First-principles data

r²SCAN run on rhombohedral Mg2ScTaO6 (space group R3) finished: field gradient Vzz (Sc) = 1.88 ×10²¹ V/m², field gradient's asymmetry (Sc) = 0.00, quadrupole coupling size (Sc) = 9.99 MHz, highest NQR line (Sc) = 2.14 MHz, field gradient Vzz (Ta) = 8.44 ×10²¹ V/m², field gradient's asymmetry (Ta) = 0.00
r²SCAN run on monoclinic HfTi2Ni2Pd2As4 (space group Pm) finished: field gradient Vzz (Hf) = -12.2 ×10²¹ V/m², field gradient's asymmetry (Hf) = 0.20, quadrupole coupling size (Hf) = 996 MHz, highest NQR line (Hf) = 213 MHz